Calculated properties

Ba5Ga5Pb [P-6m2] by r2SCAN -> mass density 5.98 g cm⁻³, E_hull (compound itself excluded from the hull) 9 meV atom⁻¹, cohesive energy (E_coh) 3.07 eV/atom, electronic density of states at the Fermi level N(EF) 0.35 per eV per atom
HfTi2Pt4Sb4 [C2] by TPSS (remark: doubtful: it includes the strain energy of another functional's geometry) -> ΔE relative to the I-42m configuration -3.056 meV atom⁻¹
LiCoN [Pmma], (001) surface by r2SCAN -> workfunction 4.38 eV
Zr6Ni20P13 [P-6] by r2SCAN -> unscreened Drude plasma frequency ħω_p 1.69 eV, minimum unscreened plasma energy over polarizations 1.17 eV, lowest volume plasmon energy Ep 20.65 eV, solar absorptance of an opaque sample 47 %, visible light transmittance of a 10 nm film 28 %, width of the hyperbolic region 0.00 eV
Ba2CuSe3 [Immm] by r2SCAN -> mass density 5.25 g cm⁻³, E_hull (compound itself excluded from the hull) 63 meV atom⁻¹, cohesive energy (E_coh) 4.20 eV/atom, electronic density of states at the Fermi level N(EF) 0.12 per eV per atom
Y2SiO4S [Pbcm], temp. 600 K by r2SCAN -> third- to second-order force ratio F3/F2 in percent at classical thermal displacements 20, percent of heat-carrying phonon scattering due to four-phonon processes 7, off-diagonal contribution to lattice thermal conductivity in percent 26
K2TlVSe4 [I-42m], uniaxial strain ε = +1% along [001] by HSE06 -> calculated energy gap 2.19 eV
NbIr3 (100)/yttrium antimonide (100) stack by r²SCAN+rVV10 -> separation work 3.03 J m⁻², shortest interatomic distance across the interface 2.67 angstrom, work function difference (film minus the substrate) 0.96 eV
Tl2Pt(CN)4 [P2_1/c] by r2SCAN -> rigidity modulus 6.6 GPa, E-modulus 17.8 GPa, Poisson's coefficient ν 0.35, mass density 5.45 g cm⁻³, bulk modulus (K) 17.9 GPa, elastic anisotropy (universal index) 2.5; vs observed: Tl2Pt(CN)4 (phase not stated): density 5.44 g/cm³ (single crystal, X-ray density from cell volume, orthorhombic, X-ray diffraction)
Na3Ag2AuF6 [C2/m], -1.6% biaxial strain in the (001) plane by PBEsol -> static k value 5.8
high-temperature BaGeO3 by r2SCAN -> single-axis rms displacement u_rms (Ba, 0 K) 0.040 angstrom, single-axis rms displacement u_rms (Ge, 0 K) 0.038 angstrom, single-axis rms displacement u_rms (O, 0 K) 0.064 angstrom
Cu2O [Cmcm], mobile electrons by HSE06 + spin-orbit coupling -> maximum PF/τ at 300 K 5.5 ×10¹⁰ W/(m K² s), maximum PF/τ at 600 K 15 ×10¹⁰ W/(m K² s), maximum PF/τ at 900 K 26 ×10¹⁰ W/(m K² s)
ordered Zr0.5Ti0.5Si0.75Ge0.25Te [C2] by r2SCAN (remark: doubtful: it includes the strain energy of another functional's geometry) -> ΔE relative to the Fmm2 configuration -2.034 meV atom⁻¹
I41/amd YSi2(001) on P213 PdGa(100) by r²SCAN+rVV10 -> separation work 2.04 J m⁻², shortest interatomic distance across the interface 2.25 angstrom, work function difference (film minus the substrate) 0.00257 eV
CoRuBr6 [C2/m] by vdW-DF2 (remark: doubtful: it includes the strain energy of another functional's geometry) -> formation energy -0.51 eV/atom
Cs2B2S7 [C2/c] by r²SCAN+rVV10 -> hole effective mass at 11° from the normal to the bc plane 5.5 m0, hole effective mass along the b axis 8.6 m0, hole mass 11° off the c-axis 9.0 m0
Mn3Al [Pm-3m] by r2SCAN -> mass density 5.68 g cm⁻³, E_hull (compound itself excluded from the hull) 41 meV atom⁻¹, cohesive energy (E_coh) 3.46 eV/atom, electronic density of states at the Fermi level N(EF) 0.70 per eV per atom
Mn3Nb(PO4)6 [R3] by r²SCAN+U -> total magnetic moment per atom 0.06 μ_B/atom
cuprous oxide (110) covered by tetragonal barium titanate (100) by r²SCAN+rVV10 with HSE06 band edges -> valence band offset (film relative to the substrate) -2.33 eV, conduction band offset (film relative to the substrate) -0.99 eV
ZnSiAs2 [R3m], (11-20) biaxial strain, ε = -2% by PET-MAD-S 1.6 (machine-learned potential) -> lowest zone-centre optic mode frequency (negative when imaginary) 61.24 cm⁻¹
Ba4SbP [P4/mmm] by PBEsol (remark: without LO-TO splitting) -> maximum zone-center phonon frequency (no LO-TO splitting) 196 cm⁻¹
Ni2Zn3Ge [Fd-3m], (1 0 0) facet, terminated by half a plane of Zn, with Zn beneath by r2SCAN -> isotropic surface stress f (tensile positive) 1.2 N/m
HoNiAl2 [Cmcm] by r2SCAN -> worst-axis resistivity scaling figure of merit ρ0 × λ 25.9 ×10⁻¹⁶ Ω m²
C11H21NO7 [P21] by r²SCAN+rVV10 -> b-axis electron effective mass 5.2 m0, effective mass of electrons along the crystallographic a axis 21 m0